When tetragonal Sc5Ge2Bi (No. 140) is calculated with r2SCAN meta-GGA, the quadrupole coupling size (Bi) is 34.0 MHz and the highest NQR line (Bi) is 5.66 MHz.
We ran r2SCAN meta-GGA on TiPd6Au2 (C2/m) and found that its interband ε2 (3 eV) is 15 and its interband ε2 (5 eV) is 4.9.
We ran r2SCAN meta-GGA on monoclinic TiMoSi2 (No. 8) (no spin) and found that its volume is 14.4 Å³/atom.
When Li2SrSe2 (P-3m1) is calculated with MACE-MPA-0+D3(BJ) (machine-learned potential) (remark: without LO-TO splitting), the top optical phonon is 374 cm-1.
We ran r2SCAN shifted to the HSE06 gap on monoclinic ordered CdSiAs0.5P1.5 (No. 5) and found that its refractive index at long wavelengths is 3.08, its electronic permittivity is 9.51, its refractive index at 589 nm is 3.49, its birefringence at long wavelengths is 0.044, its birefringence at 589 nm is 0.029 and its onset of direct absorption at 1 per μm is 2.55 eV.
When CuGaSnSe4 (I-4) is calculated with r2SCAN+rVV10, the hydrostatic bulk modulus is 42.6 GPa.
When trigonal MgCO3 (No. 150) (at 300 K) is calculated with r2SCAN meta-GGA, the frequency below which heat is carried (50%) is 128 cm-1 and the frequency below which heat is carried (90%) is 239 cm-1.
When a (100)-oriented surface of orthorhombic LuNiGa4 (No. 63) (LuNiGa4-terminated, with LuNiGa4 beneath) is calculated with r2SCAN meta-GGA, the tensile surface stress averaged over directions is 2.5 N/m.
We ran GAM on a neutral Sn vacancy (site 1 of 3) in Sn5HgSe6 (C2/m) (36-atom cell) and found that its density of states within about 0.4 eV of the Fermi level is 0.343 states/eV per atom.
We ran DFT-LDA on a (061)-oriented surface of orthorhombic YPb2Ge (No. 63) and found that its work function is 4.19 eV.
When tetragonal TmCo2B2C (No. 139) is calculated with GGA-PBEsol, the energy of formation is -0.43 eV/atom.
When Cs2ZnVS4 (Fddd) is calculated with HSE06 hybrid DFT, the calculated least direct gap is 2.20 eV.